{"formula": "C16H10", "sg": "P21/c", "xc": "r2SCAN+rVV10 shifted to the HSE06 gap", "n (λ = 589 nm, E at 13° to c)": 1.61, "real part of the refractive index for E ∥ b at 589 nm": 2.43, "refractive index n at 26° from [100] (λ = 589 nm)": 2.68}
{"formula": "triclinic BaV(PO₄)₂", "sg": "P1̄", "xc": "r2SCAN+U shifted to the HSE06 gap", "n (λ = 589 nm, E at 46° to c)": 1.83, "refractive index at 589 nm in a direction 45° from the b axis": 1.85, "refractive index n at 36° from [100] (λ = 589 nm)": 2.01}
{"formula": "hexagonal RaPdO₃", "sg": "P6₃/mmc", "xc": "r2SCAN shifted to the HSE06 gap", "no(589 nm)": 2.33, "index of refraction for c-polarized light (589 nm)": 2.63}
{"formula": "rhombohedral PbSnPoSe", "sg": "R3m", "xc": "r2SCAN+rVV10 shifted to the HSE06 gap", "no(589 nm)": 5.65, "index of refraction for c-polarized light (589 nm)": 6.13}
{"formula": "tetragonal Na₂USiO₆", "sg": "P4₂/m", "xc": "r2SCAN shifted to the HSE06 gap", "no(589 nm)": 1.82, "index of refraction for c-polarized light (589 nm)": 1.75}
{"formula": "rhombohedral RbK₂Ag₃P₂", "sg": "R3̄m", "xc": "r2SCAN+rVV10 shifted to the HSE06 gap", "no(589 nm)": 3.53, "index of refraction for c-polarized light (589 nm)": 2.97}
{"formula": "Li2CeAlH8", "sg": "P-1", "xc": "r2SCAN shifted to the HSE06 gap", "refractive index n at 34° from [100] (λ = 589 nm)": 2.05, "n (λ = 589 nm, E at 56° to c)": 2.14, "refractive index at 589 nm in a direction 29° from the b axis": 2.16}
{"formula": "monoclinic NaBS₂O₈", "sg": "P2/c", "xc": "r2SCAN shifted to the HSE06 gap", "n (λ = 589 nm, E at 5° to c)": 1.52, "real part of the refractive index for E ∥ b at 589 nm": 1.53, "refractive index nearly perpendicular to (100) at a wavelength of 589 nm": 1.56}
{"formula": "triclinic BaCu(CO₃)₂", "sg": "P1̄", "xc": "r2SCAN shifted to the HSE06 gap", "n (λ = 589 nm, E at 43° to c)": 1.57, "refractive index at 589 nm in a direction 27° from the b axis": 1.73, "refractive index n at 13° from [100] (λ = 589 nm)": 1.82}
{"formula": "Na4TlIn3O8", "sg": "R-3m", "xc": "r2SCAN shifted to the HSE06 gap", "no(589 nm)": 2.02, "index of refraction for c-polarized light (589 nm)": 1.92}
{"formula": "monoclinic Ge₂SiAs₃", "sg": "C2/m", "xc": "r2SCAN+rVV10 shifted to the HSE06 gap", "index of refraction along a at a wavelength of 589 nm": 3.88, "real part of the refractive index for E ∥ b at 589 nm": 4.03, "index of refraction at 589 nm for light polarized perpendicular to the ab-plane": 4.14}
{"formula": "MgFe2(PO4)2(OH)2·8H2O", "sg": "P-1", "xc": "r2SCAN+U shifted to the HSE06 gap", "n (λ = 589 nm, E at 5° to c)": 1.61, "refractive index at 589 nm in a direction 18° from the b axis": 1.65, "refractive index n at 34° from [100] (λ = 589 nm)": 1.67}
{"formula": "trigonal Cs₃HgCd₂F₉", "sg": "P3̄m1", "xc": "r2SCAN shifted to the HSE06 gap", "no(589 nm)": 1.62, "index of refraction for c-polarized light (589 nm)": 1.61}
{"formula": "monoclinic Rb₂Cu₂Si₈O₁₉", "sg": "P2₁/m", "xc": "r2SCAN shifted to the HSE06 gap", "real part of the refractive index for E ∥ b at 589 nm": 1.48, "refractive index n at 38° from [100] (λ = 589 nm)": 1.53, "n (λ = 589 nm, E at 33° to c)": 1.53}
{"formula": "triclinic MgFe₄(PO₄)₄", "sg": "P1̄", "xc": "r2SCAN+U shifted to the HSE06 gap", "refractive index at 589 nm in a direction 12° from the b axis": 1.67, "refractive index n at 32° from [100] (λ = 589 nm)": 1.71, "n (λ = 589 nm, E at 27° to c)": 1.73}
{"formula": "monoclinic MgTa₂Ir₃Sb₃", "sg": "Cc", "xc": "r2SCAN shifted to the HSE06 gap", "real part of the refractive index for E ∥ b at 589 nm": 4.61, "refractive index n at 10° from [100] (λ = 589 nm)": 4.61, "principal refractive index at 589 nm (axis nearly normal to the ab plane)": 4.71}
{"formula": "KPaBr5", "sg": "C2/c", "xc": "r2SCAN+rVV10 shifted to the HSE06 gap", "n (λ = 589 nm, E at 16° to c)": 1.75, "real part of the refractive index for E ∥ b at 589 nm": 1.80, "refractive index n at 40° from [100] (λ = 589 nm)": 1.81}
{"formula": "orthorhombic Zn₃As₂O₆", "sg": "Pbam", "lab value": "refractive index = 1.74 (reinerite, at 589 nm, least principal value), refractive index = 1.79 (reinerite, at 589 nm, middle principal value)", "xc": "r2SCAN shifted to the HSE06 gap", "index of refraction along a at a wavelength of 589 nm": 1.80, "real part of the refractive index for E ∥ b at 589 nm": 1.82, "index of refraction for c-polarized light (589 nm)": 1.85}
{"formula": "MgHg3Te4", "sg": "I-42m", "xc": "r2SCAN shifted to the HSE06 gap+SOC", "no(589 nm)": 3.70, "index of refraction for c-polarized light (589 nm)": 3.68}
{"formula": "rhombohedral LaInTe₂", "sg": "R3̄m", "xc": "r2SCAN+rVV10 shifted to the HSE06 gap", "no(589 nm)": 3.81, "index of refraction for c-polarized light (589 nm)": 3.96}
{"formula": "triclinic Tl₃Fe₂Br₈", "sg": "P1", "xc": "r2SCAN+U+rVV10 shifted to the HSE06 gap", "refractive index n at 5° from [100] (λ = 589 nm)": 2.16, "n (λ = 589 nm, E at 21° to c)": 2.24, "index of refraction at 589 nm for light polarized almost perpendicular to the ac-plane": 2.27}
{"formula": "C20H28N6O6", "sg": "P-1", "xc": "r2SCAN+rVV10 shifted to the HSE06 gap", "refractive index at 589 nm in a direction 53° from the b axis": 1.51, "refractive index n at 38° from [100] (λ = 589 nm)": 1.77, "refractive index at 589 nm in a direction 37° from the b axis": 1.83}
{"formula": "trigonal BaGeReO₆", "sg": "P312", "xc": "r2SCAN shifted to the HSE06 gap", "no(589 nm)": 2.50, "index of refraction for c-polarized light (589 nm)": 2.06}
{"formula": "rhombohedral SrCdAsI", "sg": "R3̄m", "xc": "r2SCAN+rVV10 shifted to the HSE06 gap", "no(589 nm)": 3.16, "index of refraction for c-polarized light (589 nm)": 2.81}